SCAN gives CdMgLi2As2 [P-4m2] a unit-cell volume (6 atoms) of 119.7 Å³.
GGA-PBEsol predicts that GdGaO3 [Cmcm] has a unit-cell volume of 220.4 Å³ and a number of atoms in the cell of 20.
PET-OMAD-S (machine-learned potential) predicts that CuAu-type GaCuS2 has a volume of the conventional unit cell (4 atoms) of 73.02 Å³.
r2SCAN meta-GGA predicts that FeCoNiCuSr2N4 [I4/mmm] has a unit cell volume (Z = 16) of 2219 Å³.
GGA-PBEsol gives Mg2TiZn6 [P6/mmm] a unit-cell volume (9 atoms) of 139.5 Å³.
PET-OMat-S (machine-learned potential) predicts that Ru8Ir [I4/mmm] has a cell volume of 249.9 Å³ and a number of formula units Z of 2.
DFT-LDA predicts that In4NAs3 [Amm2] has a cell volume of 382.5 Å³, a number of atoms in the cell of 16 and a volume per atom of 23.90 Å³.
r2SCAN meta-GGA predicts that AuSc [Cmcm] has a volume of the unit cell of 159.7 Å³, a number of atoms in the cell of 8 and a volume per atom of 19.96 Å³.
r2SCAN+rVV10 gives Al4RhPrSi2 [P4/mmm] a unit cell volume of 142.8 Å³ and a number of atoms in the cell of 8.
PBE+D3(BJ) predicts that SnSSe [I212121] has a unit cell volume of 339.1 Å³ and a number of formula units Z of 4.
r2SCAN meta-GGA gives Ga2Rh3Nb [P4/mmm] a unit cell volume (Z = 1) of 85.26 Å³ and a volume per atom of 14.21 Å³.
GGA-PBE predicts that CuBSe2 [P3m1] has a cell volume (4 atoms) of 72.47 Å³.
r2SCAN+U predicts that Fe2RbCsO4 [P21] has a cell volume V (16 atoms) of 284.8 Å³ and a volume per atom of 17.80 Å³.
DFT-LDA gives VMnO4 [Cmcm] a cell volume V (Z = 4) of 252.1 Å³.
r2SCAN+rVV10 predicts that InSiSe3 [C2/m] has a unit cell volume (20 atoms) of 502.2 Å³.
vdW-DF-C09 predicts that NbC [P-6m2] has a cell volume V of 22.90 Å³, a number of formula units Z of 1 and a volume per atom of 11.45 Å³.
r2SCAN meta-GGA gives V2BaSb2 [Pmm2] a cell volume (75 atoms) of 2042 Å³.
GFN1-xTB (tight binding) predicts that Al8P7Sb [Cm] has a volume of the unit cell (32 atoms) of 697.0 Å³.
PET-OMAD-S (machine-learned potential) gives Cu2TaTi [P-6m2] a unit cell volume of 57.88 Å³ and a number of formula units Z of 1.
r2SCAN+rVV10 gives InLuO3 [P63cm] a unit cell volume of 402.3 Å³ and a number of atoms in the cell of 30.
rev-vdW-DF2 predicts that α-SnSe has a unit-cell volume of 217.9 Å³ and a number of formula units Z of 4.
GGA-PBE predicts that NiCo3Fe2O8 [R-3m] (remark: doubtful) has a cell volume V (hexagonal axes) of 415.0 Å³ and a number of atoms in the cell of 42.
PET-MAD-S 1.6 (machine-learned potential) predicts that CuAl2-type NiTa2 [I4/mcm] has a conventional cell volume of 184.0 Å³, a number of atoms in the cell of 12 and a volume per atom of 15.33 Å³.
GGA-PBEsol predicts that IrTiLiSi [F-43m] has a volume of the unit cell (Z = 4) of 208.4 Å³.